| crystal | symmetry | theory | magnetic moment [μB per atom] |
|---|---|---|---|
| Mg13GeO12 | P4/nmm | r2SCAN | 0.0 |
| Fe2Al3Si3 | P21/c | r2SCAN | 0.0 |
| Cr2NiRu | I4/mmm | r2SCAN | 0.0 |
| Rb2OsF6 | P-3m1 | r2SCAN | 0.0 |